Calculated properties

In2MgTe4 (I-42m, No. 121) was studied in r2SCAN+rVV10 shifted to the HSE06 gap, where its calculated excess of the optical onset over the energy gap equals 0.08 eV, its direct optical absorption onset E_onset at 10 μm⁻¹ equals 2.51 eV, its α at 589 nm (direct transitions only) equals 4.5 per μm and its ideal PCE at 0.5 μm absorber thickness (direct transitions only) equals 28.1 %.
PbSc2Se4 (Pnma) was studied in r2SCAN+rVV10 shifted to the HSE06 gap, where its calculated excess of the optical onset over the energy gap equals 0.54 eV, its direct optical absorption onset E_onset at 10 μm⁻¹ equals 2.89 eV, its α at 589 nm (direct transitions only) equals 0.00 per μm and its ideal PCE at 0.5 μm absorber thickness (direct transitions only) equals 9.9 %.
Within r2SCAN shifted to the HSE06 gap, CuPO4 (I-4) is found to have a calculated excess of the optical onset over the energy gap of 0.49 eV, a direct optical absorption onset E_onset at 10 μm⁻¹ of 2.30 eV, an α at 589 nm (direct transitions only) of 0.00 per μm and an ideal PCE at 0.5 μm absorber thickness (direct transitions only) of 12.6 %.
Ba5Cd2Sb4O2 (C2/m) was studied in r2SCAN+rVV10 shifted to the HSE06 gap, where its calculated excess of the optical onset over the energy gap equals 0.07 eV, its direct optical absorption onset E_onset at 10 μm⁻¹ equals 2.01 eV, its α at 589 nm (direct transitions only) equals 12 per μm and its ideal PCE at 0.5 μm absorber thickness (direct transitions only) equals 8.1 %.
CsRuAs2O8 (P-3, No. 147) was studied in r2SCAN shifted to the HSE06 gap, where its calculated excess of the optical onset over the energy gap equals 0.20 eV, its direct optical absorption onset E_onset at 10 μm⁻¹ equals 2.94 eV, its α at 589 nm (direct transitions only) equals 0.00 per μm and its ideal PCE at 0.5 μm absorber thickness (direct transitions only) equals 12.9 %.
Rb2Te2 (P-62m, No. 189) was studied in r2SCAN+rVV10 shifted to the HSE06 gap, where its calculated excess of the optical onset over the energy gap equals 1.96 eV, its direct optical absorption onset E_onset at 10 μm⁻¹ equals 3.22 eV, its α at 589 nm (direct transitions only) equals 0.29 per μm and its ideal PCE at 0.5 μm absorber thickness (direct transitions only) equals 4.4 %.
Co3NiNaO8 (C2/m, No. 12) was studied in r2SCAN+U shifted to the HSE06 gap, where its calculated excess of the optical onset over the energy gap equals 0.06 eV, its direct optical absorption onset E_onset at 10 μm⁻¹ equals 2.77 eV, its α at 589 nm (direct transitions only) equals 0.00 per μm and its ideal PCE at 0.5 μm absorber thickness (direct transitions only) equals 9.0 %.
Within r2SCAN shifted to the HSE06 gap, InCo2Nb2Sb (I-42d, No. 122) is found to have a calculated excess of the optical onset over the energy gap of 0.20 eV, a direct optical absorption onset E_onset at 10 μm⁻¹ of 1.73 eV, an α at 589 nm (direct transitions only) of 41 per μm and an ideal PCE at 0.5 μm absorber thickness (direct transitions only) of 26.2 %.
RhNiF6 (R-3, No. 148) was studied in r2SCAN+U shifted to the HSE06 gap, where its calculated excess of the optical onset over the energy gap equals 0.09 eV, its direct optical absorption onset E_onset at 10 μm⁻¹ equals 2.28 eV, its α at 589 nm (direct transitions only) equals 0.00 per μm and its ideal PCE at 0.5 μm absorber thickness (direct transitions only) equals 9.8 %.
C15H10F3N5O2 (P-1) was studied in r2SCAN+rVV10 shifted to the HSE06 gap, where its calculated excess of the optical onset over the energy gap equals 0.00 eV, its direct optical absorption onset E_onset at 10 μm⁻¹ equals 2.79 eV, its α at 589 nm (direct transitions only) equals 0.00 per μm and its ideal PCE at 0.5 μm absorber thickness (direct transitions only) equals 12.3 %.
Within r2SCAN+rVV10 shifted to the HSE06 gap, In7S10 (R32, No. 155) is found to have a calculated excess of the optical onset over the energy gap of 0.19 eV, a direct optical absorption onset E_onset at 10 μm⁻¹ of 3.59 eV, an α at 589 nm (direct transitions only) of 0.00 per μm and an ideal PCE at 0.5 μm absorber thickness (direct transitions only) of 6.4 %.
Within r2SCAN+U+rVV10 shifted to the HSE06 gap, MnNpI6 (P-31m) is found to have a calculated excess of the optical onset over the energy gap of 0.14 eV, a direct optical absorption onset E_onset at 10 μm⁻¹ of 3.63 eV, an α at 589 nm (direct transitions only) of 1.1 per μm and an ideal PCE at 0.5 μm absorber thickness (direct transitions only) of 19.8 %.